{"formula": "trigonal K2LiRhBr6", "sg": "P-3m1, No. 164", "xc": "r2SCAN + spin-orbit coupling", "spin-splitting energy ΔE (VB) [meV]": 0.00, "valence-band spin-splitting constant [eV Å]": 0.00, "spin-splitting energy ΔE (CB) [meV]": 0.00, "SOC-induced spin-splitting parameter α (conduction band) [eV Å]": 0.00}
{"formula": "P4/mmm BaNb7O9(001) on P63/mmc C(0001)", "xc": "r2SCAN+rVV10", "separation work [J/m²]": 0.73, "shortest interatomic distance across the interface [Å]": 3.18, "contact potential difference Φ(film) − Φ(substrate) [eV]": -3.12}
{"formula": "CeScO3", "sg": "Pnma", "xc": "r2SCAN+U shifted to the HSE06 gap", "direct-transition absorption onset at α = 1 × 10⁴ cm⁻¹ [eV]": 3.63, "calculated absorption onset energy minus bandgap [eV]": 0.02, "direct-transition absorption onset at α = 10 × 10⁴ cm⁻¹ [eV]": 6.41, "optical absorption coefficient for vertical transitions at a wavelength of 589 nm [per μm]": 0.00, "ideal solar conversion efficiency of a 0.5 micron thick PV cell without phonon-assisted absorption [%]": 0.6}
{"formula": "CaFe2Ti2(PO4)6", "sg": "R3", "xc": "HSE06 hybrid DFT", "ε_∞": 6.68, "RI": 2.59, "Δn": 0.197, "electronic zero-frequency reflectivity R(0)": 0.196, "electronic part of the polarisability (α_el) [Å³ per formula unit]": 68.5}
{"formula": "hexagonal W2Fe3Co", "sg": "P63/mmc, No. 194", "xc": "r2SCAN + spin-orbit coupling", "magnetic anisotropy energy density [MJ/m³]": -6.73, "MCA energy [meV per magnetic atom]": -0.80, "spin magnetization [T]": 1.43}
{"formula": "hexagonal Y6AgGe2", "sg": "P-62m, No. 189", "xc": "r2SCAN meta-GGA", "plasma frequency [eV]": 1.91, "Fermi-surface rms average of v_F [×10⁵ m/s]": 2.79, "resistivity–mean free path product (ρλ) [×10⁻¹⁶ Ω m²]": 42.2, "ω_p,min [eV]": 1.13, "maximum plasma energy ħω_p [eV]": 2.90, "resistivity–mean free path product along the best axis [×10⁻¹⁶ Ω m²]": 20.5}
{"formula": "hexagonal LaYMg14", "sg": "P-6m2, No. 187", "xc": "r2SCAN meta-GGA", "optical absorption per unit volume of a small spherical particle in water between 400 and 700 nm [μm²/μm³]": 16, "optical absorption per unit volume of a small spherical particle in water between 700 and 1350 nm [μm²/μm³]": 2.6}
{"formula": "orthorhombic YAlSi", "sg": "Cmcm, No. 63", "xc": "r2SCAN meta-GGA", "free-carrier plasma frequency [eV]": 4.3, "rms Fermi velocity [×10⁶ m/s]": 0.71, "logarithmic average phonon frequency ω_log [meV]": 24, "Allen–Dynes root-mean-square phonon frequency ω_2 [meV]": 28, "λ⟨ω²⟩ [meV²]": 200, "phonon energy at which the cumulative electron-phonon coupling λ(ω) reaches half its total [meV]": 27}
{"formula": "monoclinic Cu2ZnSiTe3S", "sg": "Cm, No. 8", "xc": "HSE06 hybrid DFT", "calculated direct band gap [eV]": 1.27, "calculated electronic band gap E_g with SOC included [eV]": 1.01, "calculated minimum direct band gap with spin-orbit coupling [eV]": 1.16}
{"formula": "CsCaBr3", "sg": "Pnma", "xc": "r2SCAN+rVV10", "volumetric mass density [g/cc]": 3.91, "cohesive energy [eV per atom]": 3.74, "observed": "CsCaBr3 (Pm-3m): density 3.72 g/cm³ (Eu2+-doped)"}
{"formula": "Ta4InGeC2", "sg": "P-6m2", "xc": "r2SCAN meta-GGA", "reflection dip wavelength λ_dip [nm]": 480, "reflectance at the dip [%]": 45}
{"formula": "trigonal FeSn2(CN)6", "sg": "P-3, No. 147", "xc": "r2SCAN+rVV10", "vibrational Helmholtz free energy at 50 K [meV atom⁻¹]": 103, "vibrational Helmholtz free energy at 100 K [meV atom⁻¹]": 101, "vibrational Helmholtz free energy at 200 K [meV atom⁻¹]": 90, "vibrational Helmholtz free energy at 298 K [meV atom⁻¹]": 73, "vibrational Helmholtz free energy at 600 K [meV atom⁻¹]": -14, "vibrational Helmholtz free energy at 1000 K [meV atom⁻¹]": -179}
{"formula": "orthorhombic FeRhPtAu5", "sg": "Pmm2, No. 25", "xc": "r2SCAN meta-GGA", "mean atomic volume [A^3/atom]": 16.2}
{"formula": "orthorhombic KNaTa2O6", "sg": "Amm2, No. 38", "case": "under an applied pressure of 10 GPa", "xc": "GGA-PBEsol", "average high-frequency dielectric constant": 5.319, "long-wavelength index of refraction (isotropic average)": 2.306}
{"formula": "rhombohedral CsGdSe2", "sg": "R-3m, No. 166", "xc": "r2SCAN meta-GGA", "hole eff. mass (directional harmonic avg.) [m_0]": 0.431, "largest local spin magnetic moment μ_spin [μ_B]": 6.772}
{"formula": "zinc-blende Si0.5Ge0.5", "case": "B-vacancy pair (B_Si–V_Si), ordered mixed crystal", "xc": "HSE06 hybrid DFT", "remark": "B_Si–v_Si can rearrange into a lower defect", "M_tot (q = 0) [μ_B]": 1, "M_tot (q = -1) [μ_B]": 2}
{"formula": "monoclinic C8H8CdN6S2", "sg": "P21/c, No. 14", "xc": "r2SCAN+rVV10", "c-axis hole effective mass [m_0]": 1.4, "b-axis hole mass m_h,b [m_0]": 10}
{"formula": "tetragonal SrSnN", "sg": "P4/nmm, No. 129", "xc": "r2SCAN meta-GGA", "unscreened Drude plasma energy [eV]": 5.08, "lowest bare plasma energy over all polarisations [eV]": 1.43, "lowest plasmon energy [eV]": 11.99, "α_s (opaque sample) [%]": 43, "spectral width of the hyperbolic regime [eV]": 1.78}
{"formula": "Nb3In contact on ZnTe(001)", "xc": "r2SCAN meta-GGA", "interface energy E_int [J/m²]": 0.53}
{"formula": "C69H31 glass (density 1.988 g/cm³)", "xc": "r2SCAN+rVV10", "remark": "a learned potential made the glass", "minimum thermal conductivity κ_min at 300 K from the Cahill model [W m⁻¹ K⁻¹]": 1.9, "κ_min (Cahill-Pohl, high-T limit) [W m⁻¹ K⁻¹]": 3.3, "longitudinal speed of sound [km s⁻¹]": 10.3, "shear wave speed [km s⁻¹]": 5.71}
{"formula": "triclinic BaSc2(SeO3)4", "sg": "P-1, No. 2", "xc": "HSE06 hybrid DFT", "calculated direct band gap [eV]": 5.61}
{"formula": "monoclinic wolframite-type CuWO4", "sg": "P2/c", "xc": "r2SCAN meta-GGA", "stiffness matrix element C46 [GPa]": 15.3}
{"formula": "hexagonal Ba3Zn5", "sg": "P63/mmc, No. 194", "xc": "r2SCAN meta-GGA", "ρλ along the worst axis [×10⁻¹⁶ Ω m²]": 57.4}
{"formula": "Ba3V4O13", "sg": "C2/c", "xc": "PBE0", "remark": "of the electrons alone, at long wavelengths", "RI": 1.77, "Δn": 0.0424}
{"formula": "stillwellite-type barium borophosphate", "case": "K substitutional on Ba", "xc": "DD-RSH-CAM", "remark": "further charges may be stable", "acceptor level (1-/0) above E_v [eV]": 2.16, "acceptor level (1-/0) below E_c [eV]": 7.82}
{"formula": "zinc silicate phase III", "case": "strained +4.5% in shear between [001] and [010]", "xc": "N12", "energy difference ΔE with respect to the unstrained lattice [meV atom⁻¹]": 3.581, "shear stress σ_s [GPa]": 1.996}
{"formula": "cubic Na2LiMoF6", "sg": "Fm-3m, No. 225", "xc": "PET-OMat-S (machine-learned potential)", "frequency of the lowest Γ-point optical mode (negative values denote imaginary frequencies) [cm⁻¹]": -129.6}
{"formula": "Cu2CoSnSe4", "sg": "I-42m", "case": "V substituting for Sn, 1 in 4", "xc": "N12", "net spin magnetization integrated over the cell [μ_B]": 1.06, "largest local spin magnetic moment μ_spin [μ_B]": 1.818}
{"formula": "cubic ordered Ba0.5Sr0.5Al2", "sg": "F-43m, No. 216", "xc": "r2SCAN meta-GGA", "reflection dip wavelength λ_dip [nm]": 400, "reflectance at the dip [%]": 52}
{"formula": "trigonal Mg2CdZn3S6", "sg": "P3m1, No. 156", "xc": "BLYP", "E_f [eV per atom]": -1.12}
{"formula": "hexagonal LaCmBr3Cl3", "sg": "P-6, No. 174", "xc": "HSE06+BSE", "remark": "doubtful", "binding energy E_bind of the lowest momentum-direct exciton [eV]": 0.966, "optical gap (lowest bright exciton) [eV]": 4.250, "BSE refractive index at 589 nm": 2.059}
{"formula": "tetragonal LaScZn2", "sg": "P4/mmm, No. 123", "xc": "HSE12s", "N(E) within ~0.2 eV of E_F [states/eV per atom]": 0.868, "average band velocity magnitude at E_F [10⁵ m/s]": 3.031}